Computed values

monoclinic Lu₂Na₂B₂TeO₁₀ (space group P2₁/c); DFT (r2SCAN); electron occupation of the 5d subshell per lutetium atom 1.2; normalized first moment of the occupied Lu 5d projected density of states about the VBM -2.88 eV; electron occupation of the 4f subshell per lutetium atom 14; normalized first moment of the occupied Lu 4f projected density of states about the VBM -1.45 eV; electron occupation of the 2p subshell per boron atom 1.0; normalized first moment of the occupied B 2p projected density of states about the VBM -4.20 eV
tetragonal ordered SrIn₂.₅Ga₁.₅ (space group P-4m2); DFT (r2SCAN); electron occupation of the 5s subshell per indium atom 1.1; In 5s-band center vs. EF (occupied states) -5.97 eV; electron occupation of the 5p subshell per indium atom 2.2; In 5p-band center vs. EF (occupied states) -3.29 eV; electron occupation of the 4s subshell per gallium atom 1.1; Ga 4s-band center vs. EF (occupied states) -6.50 eV
orthorhombic AlBiSe₃ (space group Ama2); r²SCAN+rVV10; electron occupation of the 6s subshell per bismuth atom 2.0; normalized first moment of the occupied Bi 6s projected density of states about the VBM -9.99 eV; electron occupation of the 6p subshell per bismuth atom 2.3; electron occupation of the 3p subshell per aluminum atom 1.7; electron occupation of the 4p subshell per selenium atom 4.6; normalized first moment of the occupied Se 4p projected density of states about the VBM -2.22 eV
tetragonal GaMg₂LaGe (space group I4mm); DFT (r2SCAN); electron occupation of the 4p subshell per gallium atom 2.9; Ga 4p-band center vs. EF (occupied states) -2.22 eV; electron occupation of the 4s subshell per germanium atom 1.5; Ge 4s-band center vs. EF (occupied states) -8.80 eV; electron occupation of the 4p subshell per germanium atom 3.5; Ge 4p-band center vs. EF (occupied states) -2.64 eV
tetragonal SnSr₂BaN (space group P4/mmm); r²SCAN+rVV10; electron occupation of the 5p subshell per barium atom 5.9; Ba 5p-band center vs. EF (occupied states) -12.86 eV; electron occupation of the 5s subshell per tin atom 1.7; Sn 5s-band center vs. EF (occupied states) -6.03 eV; electron occupation of the 5p subshell per tin atom 4.0; Sn 5p-band center vs. EF (occupied states) -0.53 eV
trigonal Ti₂ZrC₃ (space group P-3m1); DFT (r2SCAN); electron occupation of the 4d subshell per zirconium atom 2.8; electron occupation of the 3d subshell per titanium atom 2.7; electron occupation of the 2p subshell per carbon atom 3.3; C 2p-band center vs. EF (occupied states) -2.86 eV
monoclinic Hg₂C₂S₃I₄ (space group P2₁/c); r²SCAN+rVV10; electron occupation of the 5d subshell per mercury atom 10; normalized first moment of the occupied Hg 5d projected density of states about the VBM -6.16 eV; electron occupation of the 2p subshell per carbon atom 3.1; electron occupation of the 3p subshell per sulfur atom 3.9; electron occupation of the 5p subshell per iodine atom 5.4; normalized first moment of the occupied I 5p projected density of states about the VBM -1.40 eV
monoclinic Cd₂AsO₄F (space group C2/c); DFT (r2SCAN); electron occupation of the 4d subshell per cadmium atom 9.9; normalized first moment of the occupied Cd 4d projected density of states about the VBM -5.89 eV; electron occupation of the 4s subshell per arsenic atom 0.5; normalized first moment of the occupied As 4s projected density of states about the VBM -8.35 eV; electron occupation of the 4p subshell per arsenic atom 1.2; normalized first moment of the occupied As 4p projected density of states about the VBM -4.42 eV
LiCaInN2 (space group P21/c); DFT (r2SCAN); electron occupation of the 5s subshell per indium atom 0.8; normalized first moment of the occupied In 5s projected density of states about the VBM -5.96 eV; electron occupation of the 5p subshell per indium atom 1.2; normalized first moment of the occupied In 5p projected density of states about the VBM -3.07 eV; electron occupation of the 2p subshell per nitrogen atom 4.5; normalized first moment of the occupied N 2p projected density of states about the VBM -1.68 eV
monoclinic Ga₂InBa₈ (space group C2/m); DFT (r2SCAN); electron occupation of the 5p subshell per barium atom 6.0; Ba 5p-band center vs. EF (occupied states) -14.46 eV; electron occupation of the 5s subshell per indium atom 1.7; In 5s-band center vs. EF (occupied states) -4.90 eV; electron occupation of the 5p subshell per indium atom 3.5; In 5p-band center vs. EF (occupied states) -0.85 eV
orthorhombic Pt₆Sr₂GeP (space group Pmmn); DFT (r2SCAN); electron occupation of the 5d subshell per platinum atom 9.1; Pt 5d-band center vs. EF (occupied states) -3.27 eV; electron occupation of the 4s subshell per germanium atom 1.5; Ge 4s-band center vs. EF (occupied states) -9.60 eV; electron occupation of the 4p subshell per germanium atom 3.0; Ge 4p-band center vs. EF (occupied states) -3.96 eV
monoclinic GaBi₃O₆ (space group P2₁/c); DFT (r2SCAN); electron occupation of the 4p subshell per gallium atom 0.8; normalized first moment of the occupied Ga 4p projected density of states about the VBM -4.10 eV; electron occupation of the 2p subshell per oxygen atom 5.0; normalized first moment of the occupied O 2p projected density of states about the VBM -2.73 eV
orthorhombic Pd₅CeGe₃ (space group Pnma); DFT (r2SCAN); electron occupation of the 5d subshell per cerium atom 2.1; Ce 5d-band center vs. EF (occupied states) -2.79 eV; electron occupation of the 4f subshell per cerium atom 1.2; Ce 4f-band center vs. EF (occupied states) -0.36 eV; electron occupation of the 4d subshell per palladium atom 9.3; Pd 4d-band center vs. EF (occupied states) -3.52 eV
tetragonal SnNi₉Ti₂ (space group P4/mmm); DFT (r2SCAN); electron occupation of the 5p subshell per tin atom 3.0; Sn 5p-band center vs. EF (occupied states) -4.77 eV
tetragonal GaRh₄Sr₂Sb₃ (space group P-4m2); DFT (r2SCAN); electron occupation of the 5s subshell per antimony atom 1.6; Sb 5s-band center vs. EF (occupied states) -10.19 eV; electron occupation of the 5p subshell per antimony atom 3.5; Sb 5p-band center vs. EF (occupied states) -3.73 eV
orthorhombic PdV₅ (space group Cmmm); DFT (r2SCAN); electron occupation of the 3d subshell per vanadium atom 4.0; V 3d-band center vs. EF (occupied states) -1.59 eV; electron occupation of the 4d subshell per palladium atom 9.1; Pd 4d-band center vs. EF (occupied states) -4.33 eV
Pd8AgSe2 (space group Cm); DFT (r2SCAN); electron occupation of the 4d subshell per palladium atom 9.3; Pd 4d-band center vs. EF (occupied states) -2.58 eV; electron occupation of the 4d subshell per silver atom 9.9; Ag 4d-band center vs. EF (occupied states) -4.00 eV; electron occupation of the 4p subshell per selenium atom 4.1; Se 4p-band center vs. EF (occupied states) -5.76 eV
Ba2ScInTe5 (space group Cmc21); r²SCAN+rVV10; electron occupation of the 5p subshell per indium atom 1.8; electron occupation of the 5s subshell per tellurium atom 1.8; normalized first moment of the occupied Te 5s projected density of states about the VBM -10.29 eV; electron occupation of the 5p subshell per tellurium atom 4.9; normalized first moment of the occupied Te 5p projected density of states about the VBM -1.82 eV
monoclinic Al₃Pt₂Sc₂Si (space group Cm); DFT (r2SCAN); electron occupation of the 3d subshell per scandium atom 1.9; Sc 3d-band center vs. EF (occupied states) -2.33 eV; electron occupation of the 5d subshell per platinum atom 9.0; Pt 5d-band center vs. EF (occupied states) -4.58 eV; electron occupation of the 3p subshell per aluminum atom 2.4; Al 3p-band center vs. EF (occupied states) -3.67 eV
monoclinic Ti₂Cr₄Cu₃Se₁₂ (space group C2/c); DFT (r2SCAN); electron occupation of the 4p subshell per selenium atom 4.6; Se 4p-band center vs. EF (occupied states) -3.16 eV
monoclinic KSb₂F₇ (space group P2₁/c); r²SCAN+rVV10; electron occupation of the 3p subshell per potassium atom 6.0; normalized first moment of the occupied K 3p projected density of states about the VBM -10.51 eV; electron occupation of the 5s subshell per antimony atom 1.6; normalized first moment of the occupied Sb 5s projected density of states about the VBM -5.12 eV; electron occupation of the 5p subshell per antimony atom 1.2; normalized first moment of the occupied Sb 5p projected density of states about the VBM -3.69 eV
PtSe (space group P42/mmc); DFT (r2SCAN); electron occupation of the 5d subshell per platinum atom 8.8; normalized first moment of the occupied Pt 5d projected density of states about the VBM -2.50 eV; electron occupation of the 4p subshell per selenium atom 4.3; normalized first moment of the occupied Se 4p projected density of states about the VBM -4.13 eV
trigonal GaNbTaC (space group P-3m1); DFT (r2SCAN); electron occupation of the 4p subshell per gallium atom 2.2; Ga 4p-band center vs. EF (occupied states) -3.28 eV; electron occupation of the 2p subshell per carbon atom 3.2; C 2p-band center vs. EF (occupied states) -5.08 eV
orthorhombic In₂Ca₂SrGe (space group Cmcm); DFT (r2SCAN); electron occupation of the 4p subshell per germanium atom 3.7; Ge 4p-band center vs. EF (occupied states) -1.62 eV